DFT results

Q: What does r²SCAN+rVV10 give for the (111) As1 Br6 Cs2 Hg1 surface in No. 225?
A: The specific surface energy is 0.1 J/m².

Task: estimate the r²SCAN result for O7 Ru2 Tm2 in No. 227.
Answer: elastic stiffness constant C11 362 GPa, elastic stiffness constant C12 145 GPa and elastic stiffness constant C44 96.8 GPa

Q: What does r²SCAN+rVV10 give for amorphous Ta₀.₅₅La₀.₁₈Nb₀.₁₆Hf₀.₁₁O₂.₂₆₅ (remark: a learned potential made the glass)?
A: The vibrational specific heat (harmonic, T = 100 K) is 0.139 J g⁻¹ K⁻¹, the vibrational specific heat (harmonic, T = 150 K) is 0.202 J g⁻¹ K⁻¹, the vibrational specific heat (harmonic, T = 200 K) is 0.250 J g⁻¹ K⁻¹, the vibrational specific heat (harmonic, T = 250 K) is 0.287 J g⁻¹ K⁻¹, the vibrational specific heat (harmonic, T = 300 K) is 0.314 J g⁻¹ K⁻¹ and the vibrational specific heat (harmonic, T = 400 K) is 0.349 J g⁻¹ K⁻¹.

Task: estimate the r²SCAN result for P1 Pd5 Zr1 in No. 123.
Answer: EFG tensor eigenvalue Vzz for Zr 0.17 ×10²¹ V/m², asymmetry parameter η of the Zr EFG tensor 0.00, unsigned quadrupole coupling constant (QCC) of Zr 0.736 MHz, frequency of the uppermost Zr NQR line 0.221 MHz, EFG tensor eigenvalue Vzz for P 3.31 ×10²¹ V/m² and asymmetry parameter η of the P EFG tensor 0.00

Q: What does r²SCAN give for Ca2 Rh1 in No. 225?
A: The distance between the nearest calcium and rhodium atoms is 2.98 Å.

Task: estimate the r²SCAN+rVV10 result for C2/c NdB3O6(10-1) on Fd-3m Si(110), fit 3.
Answer: work of separation per unit area 0.605 J/m², minimum distance across the interface d_min 1.72 Å and interface dipole barrier -1.94 eV

Task: estimate the r²SCAN+U shifted to the HSE06 gap result for SrAg2MnV2O8 in C2/c.
Answer: refractive index in the long-wavelength limit 2.15, optical permittivity ε_opt 4.60, index of refraction at 589 nm 2.23, Δn (long-wavelength limit) 0.061, birefringence (λ = 589 nm) 0.067 and Abbe number (νd) 16

Task: estimate the r²SCAN+U+rVV10 shifted to the HSE06 gap result for Cl4 Co1 Sr1 in No. 88.
Answer: no(589 nm) 1.79 and real part of the refractive index for E ∥ c at 589 nm 1.77